Compound	Symmetry	Method	Result
BaAu2AlGe	F222, No. 22	HSE12s	cell volume 464.2 Å³; number of atoms in the cell 20
Y3GeTeSe	C2, No. 5	HSE06 hybrid DFT	cell volume 314.6 Å³; number of atoms in the cell 12
Ti3Mo3C5	Cm, No. 8	PET-OMAD-S (machine-learned potential)	cell volume 238.1 Å³; number of formula units Z 2
rhombohedral BiAlO3	R3c, No. 161	DFT (PBE)	cell volume (hexagonal axes, 30 atoms) 345.6 Å³; volume per atom 11.52 Å³
KYbLuF6	P-6, No. 174	r2SCAN meta-GGA	cell volume 116.8 Å³; number of atoms in the cell 9
HfAuNiCu	Pmmm, No. 47	r2SCAN meta-GGA	cell volume (4 atoms) 60.50 Å³; volume per atom 15.13 Å³
chalcopyrite zinc tin antimonide	-	SevenNet-0 (machine-learned potential)	cell volume 522.2 Å³; number of formula units Z 4
Sc2Zr3N4	P-3m1, No. 164	DFT (PBEsol)	cell volume 115.7 Å³; number of formula units Z 1
MgSnCTe	R3m	DFT (PBE)	cell volume (hexagonal axes, Z = 3) 280.9 Å³
Fr2K6Te3Se	Fmm2, No. 42	PET-MAD-S 1.6 (machine-learned potential)	cell volume 2287 Å³; number of formula units Z 4
TlPb3S4	Pmmm	r2SCAN+rVV10	cell volume (Z = 1) 205.8 Å³; volume per atom 25.72 Å³
CsIrS2	P63/mmc, No. 194	PET-OMAD-S (machine-learned potential)	cell volume (8 atoms) 172.3 Å³